Calculations on a-Tm<sub>2</sub>O<sub>3</sub> in contact with 3C-SiC with r²SCAN (remark: a learned potential made the glass; this method failed its lab check) yield a volumetric mass density of the gate dielectric of 8.942 g/cm3 and an optical permittivity of the dielectric of 3.737. With r²SCAN, we obtain for amorphous Si0.6Nb0.4O2.2 on 4H-SiC (remark: a learned potential made the glass) a volumetric mass density of the gate dielectric of 2.787 g/cm3 and an optical permittivity of the dielectric of 2.722.